Calculations on Al5Se8 (P-4, #81) (gap: HSE06) with Meep, on r2SCAN+rVV10 yield a reticle-induced offset in best focus between two pitches of 5.7 nm and a photomask dense-line image contrast of 97.5 %.